{"formula": "Zn2TeSe", "sg": "I-42d", "case": "substitutional nitrogen impurity at the selenium site (N(Se)), growth conditions giving the lowest defect formation energy", "xc": "r2SCAN+rVV10 with HSE06 band edges", "formation energy with Fermi level in mid gap [eV]": 1.36}
{"formula": "Ta4Ni5Ir3", "sg": "C2/m", "xc": "MACE-MPA-0 (machine-learned potential)", "volume [Å³/atom]": 14.1}
{"formula": "Nb2PdS6", "sg": "C2/m", "xc": "TM", "remark": "doubtful: it includes the strain energy of another functional's geometry", "energy of formation [eV/atom]": -0.93}
{"formula": "YPuO4", "sg": "P4/mmm", "xc": "r²SCAN", "electron density of states mass [m_e]": 1.2, "effective density of conduction states at 300 K [per cm³]": 3.1e+19, "distance to the next conduction band of its spin [eV]": 0.09, "distance to the conduction bottom of the other spin [eV]": 1.11, "hole mass [m_e]": 3.1, "hole density of states mass [m_e]": 3.7}
{"formula": "CuNi3Se6", "sg": "R3", "xc": "r²SCAN", "unscreened plasma energy of free electrons [eV]": 3.19, "least unscreened plasma energy over polarisations [eV]": 3.04, "lowest plasmon [eV]": 20.50, "plasmonic quality −ε1/ε2 at 633 nm": 0.41, "sunlight absorbed by an opaque piece [%]": 34, "daylight through a 10 nm film [%]": 24}
{"formula": "Ca5Zn2Ga", "sg": "I4/mcm", "xc": "r²SCAN", "resistivity times mean free path along worst axis [×10⁻¹⁶ Ω m²]": 43.2, "spin polarisation of current [%]": 20}
{"formula": "Hf3PN6", "sg": "Cmc21", "xc": "r²SCAN", "wavelength (dip in reflectance) [nm]": 480, "reflectance (dip in reflectance) [%]": 18}
{"formula": "(NH4)4KMgZn6In2F21 (201)", "sg": "C2", "xc": "r²SCAN", "surface energy [J/m2]": 0.50}